{"compound": "In4GeS4", "space_group": "Pa-3, No. 205", "method": "r²SCAN shifted to the HSE06 gap", "direct absorption coefficient at 589 nm [per μm]": 2.3, "ideal PCE at 0.5 μm absorber thickness (direct transitions only) [%]": 21.4}